Simulation summary

Crystal & Space group & Method & Unscreened Drude ħω_p [eV] & Lowest-energy plasmon [eV] & Solar absorptance of an opaque sample [%] & Fraction of daylight transmitted by a 10-nm-thick film [%] & Width of the hyperbolic region [eV] & Mean interband ε″ (800–2500 nm) \\
\hline
Hf2Pd2Au & Cmcm & r²SCAN & 3.49 & 12.09 & 51 & 39 & 0.00 & 32 \\